{"formula": "TlScIn₂Cl₆", "sg": "R3̄", "xc": "r2SCAN+rVV10", "energy above hull [meV/atom]": 24, "cohesive energy [eV/atom]": 3.62, "density [g/cm³]": 3.93, "formation energy with spin-orbit coupling [eV/atom]": -1.624}
{"formula": "Na₃UCl₇", "sg": "P1", "xc": "r2SCAN+U", "energy above hull [meV/atom]": 33, "density [g/cm³]": 3.11}
{"formula": "CoSi(BO₃)₂", "sg": "R3̄", "xc": "r2SCAN+U", "energy above hull [meV/atom]": 75, "density [g/cm³]": 4.12}
{"formula": "Ba₄Mg₃H₁₄", "sg": "P6̄2m", "xc": "r2SCAN meta-GGA", "energy above hull [meV/atom]": 61, "cohesive energy [eV/atom]": 2.66, "density [g/cm³]": 3.35}
{"formula": "Na₃CoH₆", "sg": "Pnma", "xc": "r2SCAN meta-GGA", "energy above hull [meV/atom]": 0.0, "cohesive energy [eV/atom]": 2.51, "density [g/cm³]": 2.11}
{"formula": "TlCuO", "sg": "I4̄m2", "xc": "r2SCAN meta-GGA", "energy above hull [meV/atom]": 16, "cohesive energy [eV/atom]": 3.52, "density [g/cm³]": 8.28, "formation energy with spin-orbit coupling [eV/atom]": -0.538}
{"formula": "KLu(SO4)2", "sg": "R-3", "xc": "r2SCAN meta-GGA", "energy above hull [meV/atom]": 0.0, "cohesive energy [eV/atom]": 5.05, "density [g/cm³]": 3.97}
{"formula": "K2Mn(SeO4)2·2H2O", "sg": "P-1", "xc": "r2SCAN+U", "energy above hull [meV/atom]": 0.0, "density [g/cm³]": 3.10, "experiment": "K2Mn(SeO4)2(H2O)2 (phase not stated): density 3.07 g/cm³"}